r2SCAN shifted to the HSE06 gap run on orthorhombic BaCu2(PO4)2·H2O in #19 finished: optical absorption edge at 1 μm⁻¹ (direct transitions only) = 4.07 eV, calculated absorption onset relative to the band gap = 0.07 eV, optical absorption edge at 10 μm⁻¹ (direct transitions only) = 4.18 eV, direct-transition absorption coefficient α(589 nm) = 0.00 per μm, ideal solar cell efficiency for a 0.5 μm thick absorber with direct absorption only = 0.0 %
r2SCAN+rVV10 run on orthorhombic LiTl2ZnCl5 in #36 finished: atomic volume = 25.3 Å³/atom
r2SCAN+rVV10 run on WO3 (001) [P4/nmm] on a Ho2O3 (100) [Ia-3] substrate finished: work of separation per unit area = 1.28 J m⁻², shortest interfacial contact distance = 1.89 Å, interfacial dipole shift = 0.384 eV
r2SCAN run on Si channel with a Hf0.5Ti0.5O1.45N0.36 dielectric (remark: a learned potential made the glass; this method failed its lab check) finished: gate dielectric density = 6.554 g/cc, optical dielectric constant of the insulator = 5.238
r2SCAN run on ZnAl2Se4 in Fd-3m finished: centroid of the Zn-projected phonon DOS = 142 cm^-1, centroid of the Al-projected phonon DOS = 262 cm^-1, centroid of the Se-projected phonon DOS = 160 cm^-1
r2SCAN+rVV10 shifted to the HSE06 gap run on PbTe in P63/mmc finished: calculated absorption onset relative to the band gap = 0.02 eV, optical absorption edge at 10 μm⁻¹ (direct transitions only) = 1.91 eV, ideal solar cell efficiency for a 0.5 μm thick absorber with direct absorption only = 31.0 %
PBEsol run on tetragonal Y2ScInN4 in #99 finished: hole conductivity effective mass (directional harmonic mean) = 0.368 m_e, modulus of rigidity (Hill average) = 106.8 GPa, E_Hill = 266.5 GPa, c11 = 336.2 GPa, c12 = 76.05 GPa
LDA run on triclinic C20H17ClN2O4 in #1, at 3 GPa finished: calculated energy gap = 2.90 eV
r2SCAN run on rhombohedral Rb3Au3As2 in #166 finished: atomic volume = 30.4 Å³/atom
r2SCAN with HSE06 band edges run on Ba2DySbO6 in Fm-3m, Sb vacancy finished: number of unpaired spins in charge state +3 = 2, number of unpaired spins in charge state +2 = 1, number of unpaired spins in charge state 0 = 1, number of unpaired spins in charge state -1 = 0.00, number of unpaired spins in charge state -4 = 1
the Bethe-Salpeter equation for an X-ray absorption spectrum (on r2SCAN's bands) run on LN-type ZnTiO3 finished: X-ray absorption cross section at the first maximum of the oxygen K edge from the Bethe–Salpeter equation = 1.37 Mb
r2SCAN+SOC run on tetragonal Cr8Fe in #139 finished: Fe orbital magnetic moment (spin quantization axis along c) = 0.033 μB, Fe orbital moment for magnetization along the a axis = 0.034 μB
PBEsol+D3 run on hexagonal CsPo in #194 finished: lowest zone-centre optic mode frequency (negative when imaginary) = -61.20 cm^-1
r2SCAN+U and HSE06 run on CaMg14FeO16 in Pmmm finished: static dielectric constant κ = 11.3
r2SCAN run on trigonal ordered Sc0.5Al0.5N in #156 finished: lowest zone-centre optic mode frequency (negative when imaginary) = 113.6 cm^-1, orientation-averaged phonon thermal conductivity at 300 K = 60.86 W/(m K), κ_lat ⊥ c at 300 K = 73.08 W/(m K), lattice contribution to the c-axis thermal conductivity at 300 K = 36.42 W/(m K), mean phonon thermal conductivity κph at 300 K, excluding phonon-isotope scattering = 60.89 W/(m K)
r2SCAN+rVV10 run on cryolite-type Na3YF6 finished: ΔEf = -3.55 eV per atom
r2SCAN run on tetragonal Fe3Pt2Pd in #123 finished: magnetization M = 1.73 μB/atom
r2SCAN+rVV10 run on monoclinic Na3Mg2SbS6 in #12 finished: atomic volume = 19.8 Å³/atom
HSE06 run on batisite (Na2BaTi2Si4O14) in #46 finished: calculated Eg^dir = 5.35 eV, calculated E_gap with SO coupling = 5.33 eV
r2SCAN run on monoclinic Nb4BSe5 in #12 finished: imaginary part of the interband dielectric function at 3 eV = 11, imaginary part of the interband dielectric function at 5 eV = 11
r2SCAN run on rhombohedral BaRhZnGa in #160 finished: Vzz at the Ba nucleus = -16.2 ×10²¹ V/m², Ba quadrupolar asymmetry parameter ηQ = 0.00, modulus of the barium nuclear quadrupole coupling e²Qq/h = 92.4 MHz, highest-frequency Ba NQR line = 46.2 MHz, Vzz at the Rh nucleus = 9.14 ×10²¹ V/m², Rh quadrupolar asymmetry parameter ηQ = 0.00
r2SCAN run on hexagonal VSn in #191 finished: magnetization M = 0.21 μB/atom
r2SCAN+U run on rhombohedral HgMn3O7 in #148 finished: avg. Bader vol. (Hg) = 21.3 Å³, avg. Bader vol. (Mn) = 6.8 Å³, avg. Bader vol. (O) = 13.1 Å³
r2SCAN+rVV10 with HSE06 band edges run on MoS2 (0001) [P6_3/mmc]/BiOBr (001) [P4/nmm] interface finished: VBM of MoS2 relative to BiOBr = 1.94 eV, CBM of MoS2 relative to BiOBr = 0.595 eV
r2SCAN run on Cu6ZnSn in Fm-3m finished: magnetization M = 0.00 μB/atom
r2SCAN+SOC run on monoclinic Cu2ZnGeTe2S2 in #5, holes (remark: The undoped crystal's own electrons and holes change the coefficient by 10 μV/K or more up to 10¹⁹ per cm³ at 600 K and up to 10²⁰ at 900 K, and the second set's often at heavier doping and lower temperature too. Those values, of which some even have their sign reversed, hang on the gap, and on giving electrons and holes the same relaxation time. r2SCAN usually makes a gap too narrow. HSE06 gives these bands a gap of 0.93 eV) finished: S at carrier concentration 1e+18 cm⁻³ and T = 600 K = -65 uV/K, S at carrier concentration 1e+19 cm⁻³ and T = 600 K = 375 uV/K, S at carrier concentration 1e+20 cm⁻³ and T = 600 K = 256 uV/K, S at carrier concentration 1e+21 cm⁻³ and T = 600 K = 121 uV/K
r2SCAN run on La2Rh3AlSi4 in P-4m2 finished: width of the hyperbolic frequency range = 0.00 eV, ⟨ε2^inter⟩ (800–2500 nm) = 33
r2SCAN run on orthorhombic Ca2GeO4 in #62, neutral Ge vacancy, Ge-rich finished: change in total magnetic moment = 0.0 μB
r2SCAN run on orthorhombic Sc4SnCBi in #63 finished: optical absorption per unit volume of a small spherical particle in water between 400 and 700 nm = 13 μm²/μm³, optical absorption per unit volume of a small spherical particle in water between 700 and 1350 nm = 5.4 μm²/μm³
r2SCAN run on tetragonal Hf4VFe5 in #123 finished: DOS at the Fermi level (SOC included) = 0.50 per eV per atom, binding energy per atom relative to free atoms (SOC included) = 5.28 eV per atom
r2SCAN+SOC run on monoclinic LaY3O6 in #5, electrons as charge carriers finished: peak τ-scaled power factor σS²/τ at 300 K = 3.1 ×10¹⁰ W/(m K² s), peak τ-scaled power factor σS²/τ at 600 K = 7.9 ×10¹⁰ W/(m K² s), peak τ-scaled power factor σS²/τ at 900 K = 12 ×10¹⁰ W/(m K² s)
HSE06 run on orthorhombic RhSbTe2S in #62 finished: calculated Eg^dir = 0.66 eV, calculated E_gap with SO coupling = 0.20 eV